Holes in tetragonal TlSb4F13 in I-4 was studied in r2SCAN + spin-orbit coupling (remark: The holes are so heavy that they may hop rather than move in bands, which the calculation assumes), where its highest power factor over relaxation time (300 K) equals 7.6 ×10¹⁰ W/(m K² s), its highest power factor over relaxation time (600 K) equals 9.6 ×10¹⁰ W/(m K² s) and its highest power factor over relaxation time (900 K) equals 10 ×10¹⁰ W/(m K² s).